DFT results

Cu2HfI6 [C2/m] was studied in r²SCAN+D4, where its net moment equals 0.00 μB/formula unit.
RuCo2GeSi2 [P4mm] was studied in HISS (remark: another spin order may be lower), where its total magnetic moment equals 1.97 μB/formula unit.